Calculations on Zn3BeS4 (P-43m, cubic) with r²SCAN yield a one-dimensional rms displacement of Zn atoms at 298 K of 0.096 Å, a one-dimensional rms displacement of Be atoms at 298 K of 0.096 Å and a one-dimensional rms displacement of S atoms at 298 K of 0.083 Å. Calculations on SrZrTeO6 (P312, trigonal) (P = 3 GPa) with HSE06 yield an E_onset (α = 10 μm⁻¹) of 5.931 eV, a reflectivity R(λ = 589 nm) of 8.271 %, an index of refraction n for 589 nm light of 1.807, an extinction coefficient at 589 nm of 0.000, an index of refraction n for 193 nm light of 2.100 and an extinction coefficient at 193 nm of 0.496. With HSE06, we obtain for CrRu2Zn (Fm-3m) (at 10 GPa) a N(E) within ~0.2 eV of EF of 0.279 states/eV per atom and a mean magnitude of the group velocity on the Fermi surface of 3.185 10⁵ m/s. Calculations on double perovskite Cs2BiCuCl6 with an optimally tuned hybrid with spin-orbit coupling yield a calculated energy band gap of 2.2 eV. Calculations on the magnesium-copper pair (Mg_Si–Cu_i) in α-quartz silica with PBE0 (remark: Mg_Si–Cu_i(0) can rearrange into a lower defect; Mg_Si–Cu_i can rearrange into a lower defect) yield a charge-state transition level (-/0) referenced to the VBM of 4.35 eV. With r²SCAN, we obtain for Sn3Ta4O13 (R3, rhombohedral) a volumetric mass density of 7.18 g/cc and an E_coh of 6.50 eV/atom. Calculations on K3TiF8 (Cmcm, orthorhombic) with r²SCAN shifted to the HSE06 gap yield a photon energy at which the direct absorption coefficient reaches 1 μm⁻¹ of 5.18 eV, a calculated E_onset − Eg of 0.80 eV, a photon energy at which the direct absorption coefficient reaches 10 μm⁻¹ of 5.53 eV, a direct absorption coefficient at 589 nm of 0.00 per μm and a limiting efficiency of a 0.5-micrometre-thick solar cell based on the direct absorption spectrum of 0.0 %. Calculations on Ca2AgAu2 (P4/mbm, tetragonal) with r²SCAN yield a spectral reflectance R(λ) at 450 nm of 56 %, a spectral reflectance R(λ) at 550 nm of 69 %, a spectral reflectance R(λ) at 633 nm of 70 % and a spectral reflectance R(λ) at 650 nm of 69 %. With EAM (force field), we obtain for Ni4Pt4Cu (I4/mmm, tetragonal) a volume of 12 A^3/atom. With r²SCAN+rVV10, we obtain for LiMn3S4F2 (P-3m1) (+2% uniaxial strain along [11-20], other dimensions held) a lowest ω_opt(Γ) (< 0 if imaginary) of 28.55 1/cm. Calculations on cubic double perovskite strontium aluminum niobate (+4.5% uniaxial strain parallel to [111]) with r²SCAN (remark: doubtful: two programs disagree under PBEsol) yield a lowest ω_opt(Γ) (< 0 if imaginary) of 25.04 1/cm. Calculations on potassium tetraamidozincate (P-1, triclinic) with r²SCAN yield a Bader partial charge averaged over K sites of 0.84 e, a Bader partial charge averaged over Zn sites of 1.10 e, a Bader partial charge averaged over N sites of -1.29 e and a Bader partial charge averaged over H sites of 0.30 e. Calculations on Al4VO7 (Cmcm, orthorhombic) with r²SCAN+U yield a highest phonon frequency ω_max of 956 1/cm, a maximum longitudinal phonon frequency at the Gamma point of 956 1/cm, a phonon band centre of 472 1/cm, a TD derived from the average phonon frequency of 906 K, a largest frequency gap in the phonon band structure of 0 1/cm and a vibrational energy at 0 K of 87.8 meV/atom. With r²SCAN+rVV10, we obtain for GdAlO3(001) on top of CuGaS2(110), lattice match 2 a work of separation of 1.42 J/m^2, a minimum atom–atom distance between film and substrate of 1.90 Å and an interface dipole of -0.870 eV. With r²SCAN, we obtain for the (221) surface of BiMg2VO6 (Cmcm) a surface energy per unit area of 0.8 J/m^2. Calculations on FeSbO4 (I41md) (transition: Néel) with r²SCAN+U fit to orders yield a mean-field Néel temperature T_N from energy mapping of 337 K, a Curie–Weiss temperature ΘCW from exchange parameters fitted to magnetic orderings of -495 K, a magnon bandwidth from energy mapping of 37 meV and a magnon velocity vm by energy-mapping analysis of 10.7 km s⁻¹.